We ran PET-OMat-S (machine-learned potential) on NiAl$_{4}$Pb [P4/mmm] and found that its lowest optical phonon at the zone centre (negative if imaginary) is 63.97 cm⁻¹.
When Ni$_{2}$AgAu [P2/m] is calculated with HSE06 (remark: doubtful: the cell isn't fully relaxed), the lowest optical phonon at the zone centre (negative if imaginary) is 50.89 cm⁻¹.
We ran rVV10 on C$_{7}$H$_{7}$BrO$_{4}$ [P$\bar{1}$] and found that its lowest optical phonon at the zone centre (negative if imaginary) is 33.80 cm⁻¹.
We ran r2SCAN on NaLiSrSiO$_{4}$ [I$\bar{4}$] and found that its lowest optical phonon at the zone centre (negative if imaginary) is 156.2 cm⁻¹, its mean electronic relative permittivity is 2.813, its long-wavelength refractive index (mean over directions) is 1.677 and its birefringence (extraordinary less ordinary index) is 0.026.
When CaMgRh2C2 [Fmmm] (on the lattice of CaMgRh2N2) is calculated with SevenNet-l3i5 (machine-learned potential), the lowest optical phonon at the zone centre (negative if imaginary) is -93.31 cm⁻¹.
When CoPt$_{3}$O$_{6}$ [Cmmm] (at 4 GPa) is calculated with SevenNet-0 (machine-learned potential) (remark: not the ground state), the lowest optical phonon at the zone centre (negative if imaginary) is 75.15 cm⁻¹.
When ZrCu2Hg [Fm-3m] is calculated with HSE06, the lowest optical phonon at the zone centre (negative if imaginary) is 125.5 cm⁻¹.
When Cd$_{2}$GeSiAs$_{4}$ [I$\bar{4}$] (at 3 GPa) is calculated with SG4, the lowest optical phonon at the zone centre (negative if imaginary) is 27.55 cm⁻¹.
When ZrAuAl [P63/mmc] (-1.5% uniaxial strain along [11-20]) is calculated with PET-OMAD-S (machine-learned potential), the lowest optical phonon at the zone centre (negative if imaginary) is -67.44 cm⁻¹.
When LiI [P$\bar{3}$m1] (ε_[1$\bar{1}$00] = -0.5%, uniaxial) is calculated with r2SCAN+D3(BJ), the lowest optical phonon at the zone centre (negative if imaginary) is 47.35 cm⁻¹.
When InAl$_{3}$P$_{2}$As$_{2}$ [R3m] (+2% (0001) biaxial strain, out-of-plane dimension fixed) is calculated with PBEsol, the lowest optical phonon at the zone centre (negative if imaginary) is 52.53 cm⁻¹, the mean electronic relative permittivity is 9.834 and the long-wavelength refractive index (mean over directions) is 3.136.
When D019 Ni$_{3}$Sn ((10$\bar{1}$0)-plane biaxial strain: -1.6%) is calculated with HSE06, the lowest optical phonon at the zone centre (negative if imaginary) is 98.93 cm⁻¹.
When Ga$_{3}$Al$_{2}$AsSb$_{4}$ [Imm2] (ε_[010] = -1.5%, uniaxial) is calculated with r2SCAN, the lowest optical phonon at the zone centre (negative if imaginary) is 48.23 cm⁻¹.
When CrB-type YSi (ε_[100] = +1.6%, uniaxial) is calculated with PBEsol, the lowest optical phonon at the zone centre (negative if imaginary) is 147.0 cm⁻¹.
When Pt$_{5}$Au [P4/mmm] ((001)-plane biaxial strain: -2.4%) is calculated with r2SCAN, the lowest optical phonon at the zone centre (negative if imaginary) is 35.02 cm⁻¹.
We ran PBEsol on PtZnF$_{4}$ [I$\bar{4}$] (using the PdZnF$_{4}$ cell parameters) and found that its lowest optical phonon at the zone centre (negative if imaginary) is 94.83 cm⁻¹.
We ran SevenNet-0 (machine-learned potential) on Ge$_{2}$MgSe$_{2}$Te [Immm] and found that its lowest optical phonon at the zone centre (negative if imaginary) is -111.6 cm⁻¹.
We ran Stillinger-Weber (force field) on Cd2Zn2SSe3 [P3m1] and found that its lowest optical phonon at the zone centre (negative if imaginary) is 51.88 cm⁻¹.
When Ru$_{3}$CN$_{2}$ [Amm2] (using the Ta$_{3}$CN$_{2}$ cell parameters) is calculated with r2SCAN, the lowest optical phonon at the zone centre (negative if imaginary) is -176.8 cm⁻¹.
When Nb8Pb [I4/mmm] is calculated with PET-OMAD-S (machine-learned potential), the lowest optical phonon at the zone centre (negative if imaginary) is 66.85 cm⁻¹.
We ran MACE-MPA-0 (machine-learned potential) on NiMnCr4Se8 [F-43m] and found that its lowest optical phonon at the zone centre (negative if imaginary) is 81.05 cm⁻¹.
When Zr$_{3}$AlC [Pm$\bar{3}$m] is calculated with r2SCAN, the lowest optical phonon at the zone centre (negative if imaginary) is 165.6 cm⁻¹.
We ran PET-OMAD-S (machine-learned potential) on ZrVPd$_{2}$Si$_{4}$ [Pmmm] and found that its lowest optical phonon at the zone centre (negative if imaginary) is 34.41 cm⁻¹.
When IrCu$_{3}$Ag$_{2}$ [P$\bar{3}$m1] is calculated with HSE06, the lowest optical phonon at the zone centre (negative if imaginary) is 38.83 cm⁻¹.